{"formula": "ZnSiN2 (zinc silicon nitride)", "sg": "P3m1", "case": "+2% (0001) biaxial strain", "xc": "GW (G0W0 from PBE)", "calculated Eg^dir [eV]": 1.748}
{"formula": "ordered Mg0.5Zn0.5O", "sg": "P4/mmm", "case": "(110) biaxial strain, ε∥ = +2.4%, ε⊥ = 0", "xc": "GW (G0W0 from PBE)", "calculated Eg [eV]": 2.98, "measured": "Mg0.5Zn0.5O (alloy): band gap = 4.5 eV (film)"}
{"formula": "Ag", "sg": "Im-3m", "xc": "PBE+SOC", "DOS near EF (about ±0.2 eV) [states/eV per atom]": 0.281, "Fermi-surface average of vF [10⁵ m/s]": 13.78}
{"formula": "RhVO4", "sg": "Cc", "xc": "r2SCAN", "volumetric mass density [g cm⁻³]": 5.84, "cohesive energy per atom [eV per atom]": 5.42}